Computed values

compound & space group & theory & result \\
\hline
NaAuF$_4$ & No. 124 & r²SCAN & high-frequency relative permittivity 2.54; lowest optic-mode frequency ω$_{opt}$,min 32 cm^-1; top of the phonon spectrum at Γ with the LO–TO correction applied 647 cm^-1; vibrational frequency of sodium moving in phase with its own copies 162 cm^-1 \\
NaGeP & No. 160 & r²SCAN & high-frequency relative permittivity 9.02; lowest optic-mode frequency ω$_{opt}$,min 101 cm^-1; top of the phonon spectrum at Γ with the LO–TO correction applied 375 cm^-1; vibrational frequency of sodium moving in phase with its own copies 121 cm^-1 \\
LiBiCl$_4$ & No. 14 & r²SCAN & high-frequency relative permittivity 3.91 \\
PbHfS$_3$ & No. 161 & r²SCAN & high-frequency relative permittivity 9.70 \\
orthorhombic LaYO$_3$ & No. 62 & r²SCAN & high-frequency relative permittivity 4.25; minimum optical phonon frequency at q = 0 64 cm^-1; top of the phonon spectrum at Γ with the LO–TO correction applied 612 cm^-1; mean wavenumber of the polar vibrational modes 88 cm^-1 \\
Re$_3$SnAs$_6$ & No. 64 & r²SCAN & high-frequency relative permittivity 22.65 \\
KNaTeO4 & Pmc21 & r²SCAN & high-frequency relative permittivity 2.90; minimum optical phonon frequency at q = 0 71 cm^-1; top of the phonon spectrum at Γ with the LO–TO correction applied 804 cm^-1; lowest polar phonon frequency 130 cm^-1; static birefringence 1.69 \\
TaBO4 & I41/amd & HSE & high-frequency relative permittivity 4.47; minimum optical phonon frequency at q = 0 169 cm^-1; top of the phonon spectrum at Γ with the LO–TO correction applied 1195 cm^-1 \\